DFT results

We ran GGA-PBEsol on a Pt-on-Sn substitution (Pt_Sn) in chalcopyrite zinc tin arsenide (on 1 of 8 sublattice sites) and found that its calculated gap between filled and empty levels is 0.000 eV.
We ran HSE on Rb2NaErF6 (Fm-3m) and found that its calculated gap between filled and empty levels is 6.469 eV and its largest spin moment on one atom is 2.937 μB.
When hexagonal WSi2 (P6222) is calculated with OFR2, the calculated gap between filled and empty levels is 0.055 eV.
We ran HSE on a neutral S interstitial in Mo2STe3 (P-6m2) (48-atom cell) and found that its calculated gap between filled and empty levels is 0.043 eV, its net spin moment of the cell is 0.000 μB and its largest spin moment on one atom is 0.000 μB.